Simulation summary

According to DFT-r2SCAN, tetragonal BiCo₂TaScSb (space group I-4, No. 82) has a conventional cell volume (24 atoms) of 439.2 Å³ and a volume per atom of 18.30 Å³.

According to r2SCAN+D3(BJ)+SOC, monoclinic Ag₈AuCu₃ (space group C2/m, No. 12) has a volume of the unit cell (Z = 2) of 372.5 Å³ and a volume per atom of 15.52 Å³.

According to DFT-r2SCAN, tetragonal Al₂SrTe₄ (space group I422, No. 97) has a unit cell volume (14 atoms) of 474.0 Å³ and a volume per atom of 33.85 Å³.

According to DFT-PBE, rhombohedral Ge₃As₄O₁₂ (space group R3, No. 146) has a volume of the conventional unit cell (hexagonal axes) of 1475 Å³ and a number of formula units Z of 3.

At the DFT-PBEsol level, tetragonal TiGeO₄ (space group P-42₁m, No. 113) shows a volume of the unit cell (Z = 2) of 119.5 Å³ and a volume per atom of 9.957 Å³.

According to r2SCAN+rVV10, monoclinic CoSbTe (space group P2₁/c, No. 14) has a cell volume V (Z = 4) of 247.8 Å³ and a volume per atom of 20.65 Å³.

According to r2SCANh, Ga24HfSi5O48 (space group P2/m) has a cell volume (Z = 1) of 824.5 Å³ and a volume per atom of 10.57 Å³.

According to r2SCAN+U+rVV10, trigonal Mn₂CuKBr₈ (space group P-3, No. 147) has a conventional cell volume (12 atoms) of 340.7 Å³ and a volume per atom of 28.39 Å³.

At the DFT-PBEsol level, orthorhombic Mg₃Te₂Se (space group Immm, No. 71) shows a conventional cell volume (12 atoms) of 286.8 Å³ and a volume per atom of 23.90 Å³.

According to r2SCAN+rVV10, trigonal Cs₆O₂Te (space group P-31m, No. 162) has a volume of the conventional unit cell of 369.8 Å³ and a number of formula units Z of 1.

At the r2SCAN+rVV10 level, trigonal Pt₂AgSe₃ (space group P-3m1, No. 164) shows a volume of the conventional unit cell of 244.1 Å³ and a number of atoms in the cell of 12.

At the DFT-r2SCAN level, cubic Ni₇CaO₁₂ (space group Im-3, No. 204) shows a unit cell volume (Z = 2) of 360.4 Å³.